Computed values

MgTi2Zn (P4mm) | WC | enthalpy of formation: -0.1 eV atom⁻¹